DFT results

| Crystal | Symmetry | System | Functional | Result | lab value |
|---|---|---|---|---|---|
| Ba2RhPt3Sb4 | P-4m2, No. 115 | - | r2SCAN | zz component of the Ba electric-field-gradient tensor in its principal axis system 1.22 ×10²¹ V/m²; η of the EFG at Ba 0.48; absolute value of eQV_zz/h at the barium nucleus 6.95 MHz; maximum barium nuclear quadrupole resonance (NQR) frequency 3.61 MHz; zz component of the Rh electric-field-gradient tensor in its principal axis system 2.02 ×10²¹ V/m²; η of the EFG at Rh 0.00 | - |
| GaP/In0.3125Ga0.6875As0.25P0.75 on GaP(001) | - | - | HSE06 + spin-orbit coupling | CBM of In0.3125Ga0.6875As0.25P0.75 relative to GaP -0.100 eV; VBM of GaP relative to In0.3125Ga0.6875As0.25P0.75 -0.364 eV; calculated energy gap of GaP 2.218 eV; calculated energy gap of In0.3125Ga0.6875As0.25P0.75 1.754 eV | - |
| Li3LaPd2 | C2/m, No. 12 | - | r2SCAN | theoretical density 5.49 g/cc; signed distance to the hull of all other phases (positive above) 5 meV per atom; energy of cohesion 3.27 eV/atom; DOS(EF) 0.39 per eV per atom | - |
| Sc2Ni2Ga | C2/c, No. 15 | - | r2SCAN | Drude plasma energy ħΩ_p 3.18 eV; rms band velocity at the Fermi level 3.07 ×10⁵ m/s; bulk resistivity × electron mean free path 15.9 ×10⁻¹⁶ Ω m²; minimum plasma frequency 2.41 eV; maximum plasma energy ħω_p 3.88 eV; resistivity–mean free path product along the best axis 10.9 ×10⁻¹⁶ Ω m² | - |
| rhombohedral tungsten(IV) sulfide | - | under biaxial strain of +4.5% in the (0001) plane, other dimensions fixed | r²SCAN+D3(BJ) | average nearest-neighbor distance ⟨dNN⟩ 2.441 Å; shortest bond length from W to its first coordination sphere 2.441 Å; longest W–neighbour distance in the first coordination sphere 2.441 Å | - |
| Ba2ScGaSe5 | Cmc21 | - | r²SCAN+rVV10 | shear modulus G 22.8 GPa; E-modulus 58.1 GPa; ν 0.27; theoretical density 5.18 g/cc; bulk modulus B 42.1 GPa; elastic anisotropy index Aᵁ 0.86 | - |
| Cu2GaAlSe2S2 | C2, No. 5 | point defect Vac_S | r²SCAN with HSE06 band edges | zero-phonon line for hole capture in charge state -1 1.55 eV; Franck-Condon shift dFC for capture of a hole by a center of charge -1 0.25 eV; free-to-bound emission peak (radiative hole capture, initial q = -1) 1.30 eV; free-to-bound emission linewidth at 300 K (hole capture in charge state -1) 0.27 eV | - |
| RbPb2Br5 | I4/mcm, No. 140 | - | r2SCAN | lattice constant a 8.485 Å; lattice parameter c 14.864 Å | a = 8.43, c = 14.5 Å (K3_4) |